Calculated properties

Ca₂BiAlO₆ (No. 14) by r²SCAN => energy of formation -2.51 eV per atom
La2Mg3Cu2 (C2/m) by r²SCAN (remark: metallic, and in good metals electrons carry most of the heat) => bulk over shear modulus 2.34, longitudinal sound speed 4.00 km/s, transverse sound speed 2.09 km/s, mean sound speed 2.34 km/s, Debye temperature 242 K, minimum lattice thermal conductivity 0.55 W/(m K)